Q: What does r²SCAN give for Mg2AlB4 (Immm)?
A: The density is 2.71 g/cm³, the energy above competing phases is 153 meV/atom, the cohesive energy is 4.54 eV/atom and the states at Fermi level is 0.14 per eV per atom.

Task: estimate the r²SCAN result for anti-K2NiF4-type K<sub>4</sub>OBr<sub>2</sub>.
Answer: density 2.52 g/cm³, energy above competing phases -3 meV/atom and cohesive energy 2.92 eV/atom

Task: estimate the r²SCAN result for Al.
Answer: density 2.82 g/cm³, energy above competing phases 1 meV/atom, cohesive energy 3.59 eV/atom and states at Fermi level 0.37 per eV per atom
Experimentally, it has a density of 2.6989 g/cm³ (293 K, 99.996% purity) and a cohesive energy of 3.36 eV per atom (sublimation energy).

Q: What does GGA-PBE give for LaBS<sub>3</sub> (Pna2<sub>1</sub>)?
A: The density is 3.63 g/cm³, the energy above competing phases is 93 meV/atom and the cohesive energy is 5.18 eV/atom.